compound; symmetry; system; method; result
La₈GeP₃Te₄; R-3m; -; r2SCAN+rVV10; electronic density of states N(E_F) with SO coupling 0.42 per eV per atom
MnMoV₂; F-43m; (110) face, 10.4 Å film; SevenNet-0 (machine-learned potential); surface energy per unit area 2.79 J/m2
CaFeSn2O6; P42/nmc; -; r2SCAN+U; "distance between the nearest tin and oxygen atoms 2.04 Å; distance between the nearest iron and oxygen atoms 2.05 Å; distance between the nearest calcium and oxygen atoms 2.35 Å"
Sm₂SiO₄Te; P2₁/c; -; DFT (r2SCAN); "electron effective mass along the c axis 1.5 m₀; effective mass of electrons along the crystallographic b axis 1.8 m₀; effective electron mass along a* 8.6 m₀"